Computed values

| Formula | Symmetry | System | Theory | Remark | Result | observed |
|---|---|---|---|---|---|---|
| CuHfGe | I4/mmm, tetragonal | conduction-band electrons | r2SCAN + SOC | The undoped crystal's own electrons and holes change the coefficient by 10 μV/K or more up to 10²¹ per cm³ at 300 K, up to 10²¹ at 600 K and up to 10²¹ at 900 K, and the second set's often at heavier doping and lower temperature too. Those values, of which some even have their sign reversed, hang on the overlap, and on giving electrons and holes the same relaxation time. HSE06 gives these bands no gap | Seebeck coefficient at 300 K (doping 1e+18 per cm³) 0 μV/K; Seebeck coefficient at 300 K (doping 1e+19 per cm³) 0 μV/K; Seebeck coefficient at 300 K (doping 1e+20 per cm³) 0 μV/K; Seebeck coefficient at 300 K (doping 1e+21 per cm³) 0 μV/K | - |
| AuPd3La2Si4 | P-4m2, tetragonal | - | DFT-r2SCAN | - | electrons per atom (filled shells, La 5d) 2.3; band centre from the Fermi level (filled shells, La 5d) -2.63 eV; electrons per atom (filled shells, La 4f) 0.2; band centre from the Fermi level (filled shells, La 4f) -2.08 eV; electrons per atom (filled shells, Pd 4d) 9.2; band centre from the Fermi level (filled shells, Pd 4d) -3.99 eV | - |
| Zn2MgRbKSe4 | Cm, monoclinic | - | DFT-r2SCAN | - | volume 25.9 Å³/atom | - |
| PaRhBa2O6 | Fm-3m, cubic | - | DFT-r2SCAN | - | nearest neighbours (Rh–O) 2.05 Å; nearest neighbours (Pa–O) 2.16 Å; nearest neighbours (Ba–O) 2.97 Å | - |
| MoW2Nb6 | C2/m, monoclinic | - | DFT-r2SCAN | - | resistivity times mean free path along worst axis 7.93 ×10⁻¹⁶ Ω m² | - |
| Sc3PtAu2 | P4/mmm | - | DFT-r2SCAN | - | interband ε2 (0.5 eV) 61; interband ε2 (0.75 eV) 23; interband ε2 (1 eV) 12; interband ε2 (1.25 eV) 6.9; interband ε2 (1.5 eV) 5.8; interband ε2 (2 eV) 4.6 | - |
| C5H6N2NiO6 | P-1, triclinic | - | r2SCAN+U+rVV10 | - | elastic constant (C11) 64.1 GPa; elastic constant (C12) 25.8 GPa; elastic constant (C13) 35.0 GPa; elastic constant (C22) 36.8 GPa; elastic constant (C23) 40.2 GPa; elastic constant (C33) 180 GPa | - |
| Ga3Ca | P6_3/mmc, hexagonal | - | DFT-r2SCAN | - | unscreened plasma energy of free electrons 5.86 eV; least unscreened plasma energy over polarisations 4.87 eV; lowest plasmon 13.14 eV; plasmonic quality −ε1/ε2 at 633 nm 0.50; sunlight absorbed by an opaque piece 31 %; daylight through a 10 nm film 19 % | - |
| P-6m2 WN(0001) on Pnma BiF3(100) | - | - | r2SCAN+rVV10 with HSE06 band edges | this method failed a lab check: a barrier's change between two metals on one substrate | hole barrier 4.15 eV | - |
| In2Ir2Ca | I4/mmm, tetragonal | +1% uniaxial strain along [001] | vdW-DF-C09 | - | calculated band gap 0.00 eV | - |
| Ag3SbSe4 | I-42m, tetragonal | - | r2SCAN+rVV10 | - | sunlight absorbed by an opaque piece 71 %; daylight through a 10 nm film 64 %; width of hyperbolic range 0.00 eV; mean interband ε2 from 800 to 2500 nm 7.4 | - |
| CuLa3SiSe7 | P6_3, hexagonal | lanthanum monovacancy, in the growth that favours it most | r2SCAN+rVV10 with HSE06 band edges | further charges may be stable | formation energy with Fermi level at valence band top (charge +3) 2.52 eV; formation energy with Fermi level at valence band top (charge +1) 2.17 eV; formation energy with Fermi level at valence band top (charge -1) 3.36 eV; formation energy with Fermi level at valence band top (charge -2) 3.50 eV; formation energy with Fermi level at valence band top (charge -3) 4.69 eV | - |
| rhombohedral titanium(III) oxide (0001) on top of cubic strontium oxide (100) | - | - | r2SCAN+rVV10 | - | shortest distance across 1.82 Å; interface dipole 1.93 eV | - |
| cubic indium antimonide (110) covered by tetragonal AlInAs2(112) [zincblende (110)] | - | - | r2SCAN+rVV10 with HSE06 band edges | - | valence offset (film less substrate) -0.40 eV; conduction offset (film less substrate) 0.91 eV | - |
| α-B | R-3m | +0.75% uniaxial strain along [11-20] | PET-OMAD-S (machine-learned potential) | - | energy relative to the unstrained cell 0.539 meV/atom; uniaxial stress, positive in tension 3.237 GPa | - |
| In2Pu6C | Fm-3m, cubic | - | DFT-r2SCAN | - | volume 25.1 Å³/atom | - |
| Al4CuLaGe2 | R-3m, rhombohedral | - | DFT-r2SCAN | - | colour CIELAB (L*) 77; colour CIELAB (a*) -1; colour CIELAB (b*) 1; colour CIELAB (C*) 2 | - |
| FeSc3Si3 | C2/m, monoclinic | (100)-oriented surface, outermost layer half a plane of Sc, subsurface half a plane of Si, half a plane of Si, half a plane of ScFe, half a plane of ScFe, half a plane of Si, Si, Sc, half a plane of Si, half a plane of Sc and Sc | DFT-r2SCAN | - | outer atoms move out from slab middle (Sc) -0.23 Å | - |
| C7H10OS4Si | P-1, triclinic | - | r2SCAN+rVV10 | - | electron effective mass 3.00 m_e | - |
| Al2Ca | Imma, orthorhombic | - | DFT-r2SCAN | - | interband ε2 (3 eV) 17; interband ε2 (5 eV) 3.9 | - |
| CdHg2SeTe2 | C2 | - | DFT-PBEsol | - | lattice constant a 6.372 Å; lattice constant b 19.13 Å; lattice constant c 4.501 Å | - |
| L21 Zn2AuAg | - | (111)-oriented surface, outermost layer Ag, subsurface Zn | DFT-r2SCAN | - | work function 4.10 eV | - |
| Al3CuRu | I4mm, tetragonal | - | DFT-HSE06 | doubtful: it includes the strain energy of another functional's geometry | formation energy -0.54 eV/atom | - |
| AlFeMgO4 | P4_122, tetragonal | - | r2SCAN+U | - | bulk over shear modulus 2.07; longitudinal sound speed 8.75 km/s; transverse sound speed 4.74 km/s; mean sound speed 5.29 km/s; Debye temperature 728 K; minimum lattice thermal conductivity 2.2 W/(m K) | AlFeMgO4 (spinel, Fd-3m): Debye temperature 500 K |
| UNa3Te4 | P2/c, monoclinic | - | r2SCAN+rVV10 | - | volume 31.6 Å³/atom | - |
| IrFe3 | Fm-3m, cubic | (111)-oriented surface, outermost layer half a plane of Fe, subsurface Fe and Ir | DFT-r2SCAN | - | tensile surface stress averaged over directions 0.6 N/m | - |
| V2AuO6 | P-1, triclinic | - | r2SCAN+U | - | energy above hull 51 meV/atom; density 5.35 g/cm³; formation energy with spin-orbit coupling -1.781 eV/atom | - |
| Cd2PtCa | Pnma, orthorhombic | - | DFT-r2SCAN | - | states at the Fermi level 0.46 per eV per atom | - |
| D019 trititanium aluminide (0001) on top of orthorhombic ScAlN2(100) [wurtzite (11-20)] | - | - | r2SCAN+rVV10 | - | shortest distance across 2.21 Å; interface dipole 0.39 eV | - |
| tetragonal lead titanium oxide | P4mm, tetragonal | - | DFT-r2SCAN | - | r2SCAN gap without the coupling 2.15 eV | - |
| BaGe0.625Si0.375O3 | P2_12_12_1, orthorhombic | random solid solution | DFT-HSE06 | - | calculated band gap with spin-orbit coupling 5.66 eV; calculated least direct gap 5.85 eV; calculated gap bowing 0.73 eV | - |
| TmNi3Ga2 | P6/mmm | (30-31) surface, no spin | DFT-r2SCAN | - | surface energy 1.67 J/m2 | - |